Simulation summary

Cd2 Hg1 S4 Zn1 (R3m); PET-MAD-S 1.6 (machine-learned potential); incompressibility 61 GPa
zinc-blende ZnS (F-43m), Na on Zn's site next to interstitial H; HSE; (0/2-) thermodynamic transition level above the valence band edge 2.82 eV; (0/2-) thermodynamic transition level below the conduction band edge 0.56 eV
a-Al<sub>0.88</sub>Si<sub>0.12</sub>O<sub>0.624</sub>N<sub>0.624</sub>; r2SCAN+rVV10 (remark: a learned potential made the glass); harmonic specific heat at 500 K 1.00 J/g·K; harmonic specific heat at 600 K 1.06 J/g·K
Ra2N2I (C2/c); HSE; calculated smallest direct gap 0.81 eV